First-principles data

crystal	space group	system	method	remark	result
triclinic CsHS2O7	P-1, no. 2	-	r²SCAN	-	45 component of the elastic stiffness tensor in Voigt notation -0.9 GPa; 46 component of the elastic stiffness tensor in Voigt notation 1.2 GPa; 56 component of the elastic stiffness tensor in Voigt notation -3.1 GPa
monoclinic ZnSe3O9	Cc, no. 9	-	r²SCAN	-	modulus of rigidity 8.0 GPa; Young's modulus 21.7 GPa; ν 0.35; D_calc 3.74 g cm⁻³; B 19.0 GPa; elastic anisotropy (universal index) 5.2
VMoPt14	P4/mmm	-	r²SCAN	-	unit-cell edge length a 5.523 Å; unit cell dimension c 7.941 Å
orthorhombic ZrSi2C3	Pmm2, no. 25	-	r²SCAN	-	atomic volume 12.2 Å^3/atom
orthorhombic ordered TiGe0.5Si1.5	Pmmn, no. 59	titanium 2p core state, reference: titanium, in space group 194	r²SCAN	-	core-electron binding energy (CEBE) measured from the Fermi level 454.04 eV; core-electron binding energy shift (ΔCEBE) 0.24 eV; initial-state core-level shift 0.14 eV; final-state screening contribution to the chemical shift 0.10 eV
monoclinic Ca2Mg3Pd2	C2/m, no. 12	+2% equibiaxial strain in (001), other strain components zero	PET-OMat-S (machine-learned potential)	without LO-TO splitting	ω_max(Γ) 257 cm-1
orthorhombic TmOsB4	Pbam, no. 55	-	r²SCAN	-	5d-projected local density of states at the Fermi level per eV per thulium atom 0.13; 5d-projected local density of states at the Fermi level per eV per osmium atom 0.35; 2p-projected local density of states at the Fermi level per eV per boron atom 0.072
orthorhombic Hf2ZrTaW4Si4	Amm2, no. 38	m/n superlattice, m = 1, n = 1	HSE06	-	mean density of states in a window of roughly ±0.4 eV centred on EF 0.510 states/eV per atom
AlWO5	P-1	-	r2SCAN+rVV10	-	atomic volume 11.1 Å^3/atom
orthorhombic CuAu5	Cmmm, no. 65	-	r²SCAN	-	DOS at EF 0.28 per eV per atom
amorphous Hf21.6Ti6.5Al6.2O65.6	-	-	r2SCAN+rVV10	a learned potential made the glass	material density 7.642 g cm⁻³; Young's modulus 138 GPa; average cation coordination number 6.01; average bond length d_avg 2.038 Å; formation energy relative to the pure elements -3.57 eV/atom
monoclinic BaSrBi4O12	C2/m, no. 12	-	SevenNet-l3i5 (machine-learned potential)	-	Voigt–Reuss–Hill shear modulus 28.58 GPa; E_VRH 74.46 GPa; maximum phonon frequency at Γ (simulation cell) 587.5 cm-1; formation energy referenced to the P-31m phases of SrBi2O6 and BaBi2O6 5.456 meV per atom; ν_VRH 0.303; longitudinal acoustic velocity (polycrystalline average) 3.911 km s⁻¹